Crystal; Symmetry; System; Method; Result
BaPd₂Si₂; Cmcm, no. 63; (110) face, top layer 2 Si, then BaPd₂; r2SCAN; displacement of surface silicon atoms away from the middle of the slab -0.06 Å
Mn₂GaCr₃Se₈; R3̄m, no. 166; (112̄0) face, top layer a half-occupied layer of Se, then a half-occupied layer of Cr, a half-occupied layer of Se and Mn₂GaCrSe₄; r2SCAN; displacement of surface selenium atoms away from the middle of the slab -0.01 Å
rock-salt barium oxide; -; (110) face, top layer a half-occupied layer of BaO, then BaO; r2SCAN; "displacement of surface barium atoms away from the middle of the slab -0.22 Å; displacement of surface oxygen atoms away from the middle of the slab -0.41 Å"
orthorhombic yttrium fluoride; Pnma, no. 62; (101) face, top layer F, then F; r2SCAN; displacement of surface fluorine atoms away from the middle of the slab -0.11 Å